With r2SCAN+rVV10, we obtain for SrNiSb (space group C2/m) a ratio of absorption cross-section to particle volume for a small sphere suspended in water at wavelengths of 400 to 700 nm of 22 μm²/μm³ and a ratio of absorption cross-section to particle volume for a small sphere suspended in water at wavelengths of 700 to 1350 nm of 8.5 μm²/μm³.

With r²SCAN, we obtain for MgNbNi₂Sn₂ (space group R3m) a ratio of absorption cross-section to particle volume for a small sphere suspended in water at wavelengths of 400 to 700 nm of 11 μm²/μm³ and a ratio of absorption cross-section to particle volume for a small sphere suspended in water at wavelengths of 700 to 1350 nm of 3.5 μm²/μm³.

With r²SCAN, we obtain for YTaCo (space group P4/nmm) a ratio of absorption cross-section to particle volume for a small sphere suspended in water at wavelengths of 400 to 700 nm of 11 μm²/μm³ and a ratio of absorption cross-section to particle volume for a small sphere suspended in water at wavelengths of 700 to 1350 nm of 4.8 μm²/μm³.

With r²SCAN, we obtain for Nb₃V₃Ir₂ (space group Pmm2) a ratio of absorption cross-section to particle volume for a small sphere suspended in water at wavelengths of 400 to 700 nm of 9.9 μm²/μm³ and a ratio of absorption cross-section to particle volume for a small sphere suspended in water at wavelengths of 700 to 1350 nm of 2.8 μm²/μm³.

With r²SCAN, we obtain for La₂IrPdP₂O₂ (space group P-4m2) a ratio of absorption cross-section to particle volume for a small sphere suspended in water at wavelengths of 400 to 700 nm of 11 μm²/μm³ and a ratio of absorption cross-section to particle volume for a small sphere suspended in water at wavelengths of 700 to 1350 nm of 17 μm²/μm³.

Calculations on Ca4PtAu2 (space group R-3m) with r²SCAN yield a ratio of absorption cross-section to particle volume for a small sphere suspended in water at wavelengths of 400 to 700 nm of 35 μm²/μm³ and a ratio of absorption cross-section to particle volume for a small sphere suspended in water at wavelengths of 700 to 1350 nm of 4.7 μm²/μm³.

With r²SCAN, we obtain for Sr₂Ag₃Al₄Sn (space group P-4m2) a ratio of absorption cross-section to particle volume for a small sphere suspended in water at wavelengths of 400 to 700 nm of 18 μm²/μm³ and a ratio of absorption cross-section to particle volume for a small sphere suspended in water at wavelengths of 700 to 1350 nm of 7.2 μm²/μm³.

With r²SCAN, we obtain for LaCu₂Ga (space group R-3m) a ratio of absorption cross-section to particle volume for a small sphere suspended in water at wavelengths of 400 to 700 nm of 25 μm²/μm³ and a ratio of absorption cross-section to particle volume for a small sphere suspended in water at wavelengths of 700 to 1350 nm of 5.2 μm²/μm³.

With r²SCAN, we obtain for Sc₂Mg₃Pt₄ (space group C2/m) a ratio of absorption cross-section to particle volume for a small sphere suspended in water at wavelengths of 400 to 700 nm of 24 μm²/μm³ and a ratio of absorption cross-section to particle volume for a small sphere suspended in water at wavelengths of 700 to 1350 nm of 3.7 μm²/μm³.